Calculated properties

compound & space group & system & functional & remark & net magnetization [μB per atom] \\
\hline
Rb$_{3}$AlF$_{7}$ & P4/mbm, no. 127 & - & r²SCAN & - & 0.1 \\
ZnMo$_{2}$O$_{5}$ & Cm, no. 8 & - & r²SCAN & the magnetic order is undecided & 0.0 \\
Co$_{5}$CuGa$_{4}$(110) & P4/mmm, no. 123 & 4.0 Å film & HSE12s & - & 0.9 \\
Na3CeTi2Se6 & C2/m & - & r²SCAN & - & 0.2 \\
RbCoO2 & I-42d & - & r2SCAN+U & - & 0.0 \\
Mo$_{2}$IrNiGe$_{2}$(001) & P-4m2, no. 115 & 12.6 Å film & HSE & - & 0.3 \\
PbMnF$_{6}$ & R-3, no. 148 & on the lattice of PbReF6 & GGA-PBEsol & - & 0.4 \\
Rb$_{2}$Sc$_{2}$NpS$_{6}$ & C2/m, no. 12 & - & r2SCAN+rVV10 & - & 0.0 \\
CsPdPaTe$_{3}$ & P2$_{1}$/m, no. 11 & - & r2SCAN+rVV10 & - & 0.0 \\
BeB$_{12}$N$_{2}$ & R-3m, no. 166 & - & r2SCAN+rVV10 & - & 0.0 \\
RbCoScS$_{3}$ & P2$_{1}$/m, no. 11 & - & r²SCAN & - & 0.0 \\
Y$_{2}$NiSi$_{3}$Se & Cmcm, no. 63 & - & r²SCAN & - & 0.0 \\
W$_{2}$CoPt & I4/mmm, no. 139 & - & r²SCAN & - & 0.0 \\
Fe$_{14}$AlGe & Cmmm, no. 65 & - & GGA-PBEsol & - & 1.8 \\
WMo$_{2}$O$_{6}$ & P4$_{2}$/mnm, no. 136 & - & r²SCAN & - & 0.0 \\
Y$_{6}$Pd$_{2}$Zn & Immm, no. 71 & - & GGA-PBEsol & - & 0.0 \\